Calculated properties

Y3ScO6 [No. 148]
functional: r2SCAN+rVV10
net moment per formula unit: 0.00 μB

Cs2LiAl3F12 [No. 166]
functional: r²SCAN
net moment per formula unit: 0.00 μB

NdCuGa3 [No. 107]
functional: PBEsol
remark: other calculations of this phase find no net moment
net moment per formula unit: 3.41 μB

Ba4Fe3ZrO12 [Im-3]
functional: PBE
net moment per formula unit: 12.0 μB

Co5Al4Si [P4/mmm]
functional: r²SCAN
net moment per formula unit: 1.70 μB

LaMgAuP2 [No. 156]
functional: r²SCAN
net moment per formula unit: 0.00 μB

InAlSiS4 [No. 112]
functional: r²SCAN
net moment per formula unit: 0.00 μB

Pd6SnPo2 [No. 107]
functional: r²SCAN
net moment per formula unit: 0.00 μB

PdScO2 [No. 194]
functional: r2SCAN+rVV10
net moment per formula unit: 0.00 μB

FrPrF4 [Pnma]
functional: r2SCAN+rVV10
remark: 4f moments left out
net moment per formula unit: 0.00 μB

Co3PdSb12 [No. 148]
functional: r²SCAN
net moment per formula unit: 0.83 μB

MnFeCoGa [No. 216]
functional: r²SCAN
remark: other calculations of this phase find no net moment
net moment per formula unit: 5.87 μB

La5Zn2Si [No. 140]
functional: r²SCAN
net moment per formula unit: 0.00 μB

FeRh2O4 [No. 141]
functional: r2SCAN+U
net moment per formula unit: 0.00 μB

RuReO4 [No. 13]
functional: r²SCAN
net moment per formula unit: 1.00 μB

Cd5OS4 [No. 82]
functional: r2SCAN+D4
net moment per formula unit: 0.00 μB

MnNiTe2 [No. 164]
functional: r²SCAN
remark: doubtful
net moment per formula unit: 3.14 μB

lithium manganese oxide [No. 227]
functional: r²SCAN
net moment per formula unit: 5.00 μB

V3RuPd2As3 [Cm]
functional: PBE
remark: another spin order may be lower
net moment per formula unit: 2.87 μB

HfFeGe [Pnma]
functional: r²SCAN
net moment per formula unit: 2.06 μB

Tl2MgHfSe4 [No. 15]
functional: r2SCAN+rVV10
net moment per formula unit: 0.00 μB

Ba3AgCr4(PO4)8 [No. 1]
functional: HSE06
remark: the magnetic order is undecided
net moment per formula unit: 7.00 μB

orthopyroxene magnesium metagermanate
functional: LDA
net moment per formula unit: 0.00 μB

tungsten dioxide [No. 87]
functional: HSE06
net moment per formula unit: 0.00 μB